DFT results

CaPdZn₃ (space group #63) by r2SCAN → unit-cell volume 372.8 Å³, number of atoms in the cell 20
HfV (space group #221) by vdW-DF-cx (remark: not the ground state) → unit cell volume 35.20 Å³, number of atoms in the cell 2, volume per atom 17.60 Å³